DFT (r2SCAN) run on Sr₄LaPt₂ in #15 finished: computed VBM–CBM gap = 0.00 eV
DFT (r2SCAN) run on AgPH₂S₄ in #1 finished: effective hole mass 6° away from the [110] direction = 1.6 m0, effective hole mass 11° away from the [11̄1̄] direction = 2.6 m0, effective hole mass 8° away from the [11̄1] direction = 3.0 m0
r²SCAN+U run on ZnFe₂V₃O₁₁ in #2 finished: computed VBM–CBM gap = 0.70 eV
r²SCAN+U run on LiGaVO₄ in #12 finished: mh* along c = 1.6 m0, effective hole mass parallel to b = 4.7 m0, mh* (⊥ bc plane) = 19 m0
DFT (r2SCAN) run on NaAgS₂O₃·H₂O in #7 finished: effective hole mass mh parallel to [101] = 0.88 m0, effective hole mass mh parallel to [101̄] = 2.2 m0
DFT (r2SCAN) run on Mg2PtSi in P63/mmc, neutral Pt vacancy, Pt-rich finished: unrelaxed defect formation energy = 4.56 eV
DFT (r2SCAN) run on potassium disilicate in #9, hole trapped by its own lattice distortion finished: self-trapping energy EST = 1.23 eV, level position above the VBM = 2.68 eV, lattice deformation energy = 1.45 eV
r²SCAN+rVV10 run on Rb₂KLaBr₆ in #14 finished: m*_DOS (electrons) = 37 m0, conduction band effective density of states Nc at 300 K = 5.7e+21 per cm³, energy separation between the two lowest conduction bands = 0.00 eV, effective mass (holes) = 13 m0, hole DOS effective mass = 14 m0, valence band effective density of states Nv at 300 K = 1.4e+21 per cm³